Calculated properties

Calculations on ZnLa$_{6}$N$_{2}$ [I4/mmm] with r2SCAN+rVV10 yield a degree of spin polarisation at the Fermi energy of -5 %.